Simulation summary

Ti2PtAu (space group P4/mmm)
functional: r²SCAN
magnetic moment: 0.00 μB per atom

Bi2TeSI2 (space group Pm)
functional: r²SCAN+rVV10 shifted to the HSE06 gap
refractive index at 589 nm (nearly perpendicular to the ab plane): 3.44
refractive index at 589 nm (at 5° from a): 3.79
refractive index at 589 nm (along b): 3.84

Zr5Ge3P (space group P63/mcm)
functional: r²SCAN
electrons per atom (filled shells, Zr 4d): 3.1
band centre from the Fermi level (filled shells, Zr 4d): -2.15 eV
electrons per atom (filled shells, Ge 4s): 1.4
band centre from the Fermi level (filled shells, Ge 4s): -8.81 eV
electrons per atom (filled shells, Ge 4p): 3.0
band centre from the Fermi level (filled shells, Ge 4p): -2.68 eV

La2NiRhSi4 (space group Amm2)
functional: r²SCAN
elastic constant (C11): 181 GPa
elastic constant (C12): 71.7 GPa
elastic constant (C13): 87.1 GPa
elastic constant (C22): 174 GPa
elastic constant (C23): 75.7 GPa
elastic constant (C33): 181 GPa